First-principles data

crystal; symmetry; theory; remark; magnetic moment per formula unit [μB]
Li1 Na3 O5 W1; P-1; r²SCAN; -; 0.00
CsTiCl3; Pm-3m; r²SCAN+U; -; 0.00
L12 Mn3Ge; Pm-3m; GGA-PBEsol; other calculations of this phase find no net moment; 5.00
Cu1 Ga4 Zn1; Pmma; r²SCAN; -; 0.00
SmSnO; P4/nmm; WC; another spin order may be lower; 5.28
Co1 Fe7; Cmmm; r²SCAN; -; 20.2
Ho5 Mn2 O12; C2/m; r²SCAN+U; 4f moments left out; 5.00
Ag2 Bi2 Cu1 Fe1 O8; P-4; AM05; another spin order may be lower; 3.18
Hf2NbHgB4; P3m1; r²SCAN; -; 0.00
Na1 Pt1 Rb1 Te2; Pmmn; r²SCAN+rVV10; -; 0.00
Cu1 Fe2 Ga1 Te4; I-42m; r²SCAN+rVV10; -; 0.00
Hf2 O1; Pnnm; r²SCAN; -; 0.00
Ba6 Ge5 N2; Pmmn; r²SCAN; -; 0.00
Al1 Co5; P4/mmm; GGA-PBEsol; -; 6.92
EuCdSi; P63mc; r²SCAN; -; 7.00
Mn1 Ni1 Sc2; P4/mmm; LDA; another spin order may be lower; 1.04
Ga4 Ti2 Y1; I4/mmm; r²SCAN+rVV10; -; 0.00
Mo3Re; Pmm2; r²SCAN; -; 0.00
C15 CeNi2; -; r²SCAN; -; 0.00
yttrium oxide bromide; P4/nmm; r²SCAN+rVV10; -; 0.00
LiHfAl6; Fm-3m; r²SCAN; -; 0.00
As4 V7; C2/m; r²SCAN; -; 0.00
C15 CaIr2; Fd-3m; r²SCAN; -; 0.4
Y3ZrC2H4; P-3m1; r²SCAN; -; 0.00
Cu2 Se4 Si1 Sr1; P2_12_12; r²SCANh; -; 0.00
Al8 Mo1 Rh2; Immm; r²SCAN; -; 0.6
rutile-type ytterbium dibromide; -; r²SCAN; -; 0.00
Cs1 Ni1 O8 W2; P-3m1; r²SCAN; another spin order may be lower; 3.0
Co2 Ga1 In4 Zr4; P2/m; r²SCAN; -; 0.00
Cl6 Eu1 Sn2; P-62m; r²SCAN+rVV10; the magnetic order is undecided; 6.9
GdSn2; Cmcm; r²SCAN; -; 0.00
Bi1 I3 Mn3; Pm; r²SCAN; "not the ground state; doubtful: it relaxed to a cell whose proportions differ from the given one's by over 8%"; 15.00